| compound | symmetry | case | theory | result |
|---|---|---|---|---|
| Ni₃Ba | R-3m | (11-20) slab, t_film = 4.1 Å | HSE06 | mean density of states in a window of roughly ±0.2 eV centred on E_F 0.227 states/eV per atom; spin polarisation in the vicinity of the Fermi level 17.54 %; largest local spin magnetic moment μ_spin 1.047 μB |
| Cu₂GeSe₂Te | Imm2 | - | LDA | mean density of states in a window of roughly ±0.2 eV centred on E_F 0.087 states/eV per atom |
| ordered Zr₂Ge₀.₅Si₀.₅ | I422 | -1.5% equibiaxial strain in (100) | HSE06 | mean density of states in a window of roughly ±0.2 eV centred on E_F 0.378 states/eV per atom; strain energy E_s 7.720 meV/atom; mean in-plane stress (negative in compression) -4.305 GPa |
| Mn2Ge | I4/mmm | (100) surface, 8.8 Å film | HSE06 | mean density of states in a window of roughly ±0.2 eV centred on E_F 0.363 states/eV per atom; spin polarisation in the vicinity of the Fermi level -2.43 % |
| MoTiY₂CSi₂ | Cm | - | MN15-L | mean density of states in a window of roughly ±0.2 eV centred on E_F 0.498 states/eV per atom |
| CuNi₃Co₄ | P2/m | +2% [010] uniaxial strain, lateral dimensions fixed | PBEsol | mean density of states in a window of roughly ±0.2 eV centred on E_F 1.105 states/eV per atom; spin polarisation in the vicinity of the Fermi level -70.87 %; largest local spin magnetic moment μ_spin 1.701 μB; strain energy E_s 5.227 meV/atom; uniaxial stress σ (positive in tension) 7.622 GPa |
| HfLaAs | P4/nmm | - | optB88-vdW | mean density of states in a window of roughly ±0.2 eV centred on E_F 0.753 states/eV per atom |
| Pd₆Si | P4/mmm | - | M06-SX | mean density of states in a window of roughly ±0.2 eV centred on E_F 0.210 states/eV per atom |